Simulation summary

compound; symmetry; theory; remark; result
TiTa2AlB4; P63/mmc; r2SCAN; -; magnetic moment 0.00 μB per formula unit
CsNa3LiCa2Lu9O18; Cm; r2SCAN; -; total magnetization per formula unit 0.00 μB
anti-K2NiF4-type Sr4P2O; -; r²SCAN+rVV10; -; magnetic moment 0.00 μB/formula unit
TiTe3; P21/m; r²SCAN+D4; -; magnetic moment per formula unit 0.00 μB
CoPtCu2Al4; P4mm; PBEsol+SOC; -; magnetic moment 0.44 μB/formula unit
Nb3Si; I-4; r2SCAN; -; total spin moment per formula unit 0.00 μB
WPt2Co; Cmcm; r2SCAN; another spin order may be lower; magnetic moment per formula unit 1.52 μB
BaGeN2; C2/c; r2SCAN; -; net magnetic moment 0.00 μB per formula unit